Computed values

S1 Se1 Tl1 Y1 (P6̄m2) by r²SCAN+rVV10 -> unit cell volume 216.7 Å³, number of atoms in the cell 8, volume per atom 27.08 Å³
In4 S2 Se1 Te1 (P3m1) by PBE+D3(BJ) -> cell volume V 234.4 Å³, number of atoms in the cell 8
S1 Se1 Si1 (Pna2₁) by HSE06+D3 -> unit-cell volume 894.6 Å³, number of atoms in the cell 36
Nb1 O4 Pu1 (C2/c) by DFT (r2SCAN) -> unit cell volume 315.4 Å³, number of formula units Z 4
C1 Si1 (Cm) by Tersoff (force field) -> unit-cell volume 213.7 Å³, number of formula units Z 10
Cu1 Li2 Sb1 (F4̄3m) by DFT-PBE -> cell volume V (Z = 4) 255.0 Å³, volume per atom 15.94 Å³
In4GeBi2Te (I-42m) by hybrid DFT (HSE06) -> unit cell volume 570.5 Å³, number of atoms in the cell 16, volume per atom 35.66 Å³
Al1 H1 O2 (Pmmn) by PBEsol+D3(BJ) -> unit cell volume (8 atoms) 62.19 Å³, volume per atom 7.774 Å³
hexagonal Li3P (P63/mmc) by r²SCAN+rVV10 -> volume of the conventional unit cell 116.3 Å³, number of atoms in the cell 8, volume per atom 14.54 Å³
Cr1 Ni1 O4 (Cmcm) by r²SCAN+U+rVV10 -> volume of the conventional unit cell 272.2 Å³, number of atoms in the cell 24
CuGaSeTe (Cc) by MACE-MPA-0 (machine-learned potential) -> unit cell volume 406.7 Å³, number of atoms in the cell 16
Na2PbSnCl6 (R3) by r²SCAN+SOC -> unit-cell volume (hexagonal axes, Z = 3) 866.2 Å³